Pb4AtI7 (Cm) was studied in r2SCAN+rVV10, where its average distance d_avg from At to the 3 nearest atoms equals 3.300 Å and its average distance d_avg from I to the 3 nearest atoms equals 3.238 Å.